DFT results

orthorhombic Ga2GeO5 (Pnnm), neutral V_O, 4g site at (0.1, 0.6, 0), under O-rich conditions by r²SCAN -> unrelaxed formation energy 4.79 eV, change of net moment 0.0 μB
rhombohedral Ni2SiSr2 (R-3m) by HSE06 -> computed band gap 0.00 eV
monoclinic Pt5Sn (C2/m) by optB88-vdW -> density of states within about 0.4 eV of the Fermi level 0.796 states/eV per atom
monoclinic BaGa4Se7 (Pc) by r²SCAN -> energy of formation -1.03 eV/atom